{"formula": "Fe3Ni2Pt4", "sg": "C2/m", "xc": "r²SCAN", "Vzz(Ni) [×10²¹ V/m²]": -2.39, "EFG asymmetry parameter η at the Ni site": 0.03, "Ni quadrupolar coupling magnitude [MHz]": 9.35, "highest ν_NQR(Ni) [MHz]": 4.68}
{"formula": "RbSr2NbO5 (rubidium strontium niobium oxide)", "sg": "No. 71", "xc": "r²SCAN", "Vzz(Rb) [×10²¹ V/m²]": 9.14, "EFG asymmetry parameter η at the Rb site": 0.16, "Rb quadrupolar coupling magnitude [MHz]": 29.5, "highest ν_NQR(Rb) [MHz]": 14.8, "Vzz(Sr) [×10²¹ V/m²]": 5.70, "EFG asymmetry parameter η at the Sr site": 0.36}
{"formula": "LaSTe", "sg": "No. 129", "xc": "r2SCAN+rVV10", "Vzz(S) [×10²¹ V/m²]": -3.84, "EFG asymmetry parameter η at the S site": 0.00, "S quadrupolar coupling magnitude [MHz]": 6.45, "highest ν_NQR(S) [MHz]": 3.22}
{"formula": "intermetallic TaNb12Al3", "sg": "No. 47", "xc": "r²SCAN", "Vzz(Ta) [×10²¹ V/m²]": 6.04, "EFG asymmetry parameter η at the Ta site": 0.12, "Ta quadrupolar coupling magnitude [MHz]": 463, "highest ν_NQR(Ta) [MHz]": 99.1}